Simulation summary

crystal, space group, theory, result
Nb2W2SSe7, "P3m1, No. 156", PBE+D3(BJ), unit cell volume 242.0 Å³; number of atoms in the cell 12
Sc4NIBr4, "C2/m, No. 12", r²SCAN+rVV10, volume of the unit cell 458.0 Å³; number of atoms in the cell 20
niobium ditelluride, "P63/mmc, No. 194", r²SCAN+rVV10, cell volume V (6 atoms) 167.1 Å³
GaInS3, "Cmc21, No. 36", PBEsol+D3(BJ), unit-cell volume (20 atoms) 421.4 Å³
CsRbPt3S4, "Cmcm, No. 63", GGA-PBEsol, volume of the unit cell 922.3 Å³; number of atoms in the cell 36
CdHgZn2S4, "P1, No. 1", r2SCAN meta-GGA, cell volume 359.4 Å³; number of formula units Z 2
MnCoFe3Ni3, I4mm, MACE-MPA-0 (machine-learned potential), volume of the conventional unit cell (Z = 4) 368.0 Å³
Hf3TiS2Se6, "C2, No. 5", HSE06+D3, unit cell volume (24 atoms) 577.5 Å³
CON2S2, P21/m, r²SCAN+D4, unit cell volume 191.9 Å³; number of atoms in the cell 12; volume per atom 15.99 Å³
Sr2Sc4SO7, "C2/m, No. 12", MACE-MPA-0 (machine-learned potential), conventional cell volume (28 atoms) 387.3 Å³; volume per atom 13.83 Å³
carbon, "R-3m, No. 166", DFT-LDA, cell volume (hexagonal axes) 107.6 Å³; number of atoms in the cell 12
RbInSe, "Cmcm, No. 63", HSE06 hybrid DFT, cell volume (Z = 4) 408.9 Å³; volume per atom 34.08 Å³
LaIn3, "Pm-3m, No. 221", DFT-LDA, volume of the conventional unit cell 100.8 Å³; number of atoms in the cell 4
PbGe2Cl6, "C2/m, No. 12", r2SCAN meta-GGA, cell volume 616.0 Å³; number of formula units Z 2; volume per atom 34.22 Å³
NaPb4CuTe5, "I-4, No. 82", r2SCAN meta-GGA, volume of the conventional unit cell 711.9 Å³; number of formula units Z 2
chalcopyrite ZnGeP2, I-42d, BLYP, cell volume V (16 atoms) 346.7 Å³; volume per atom 21.67 Å³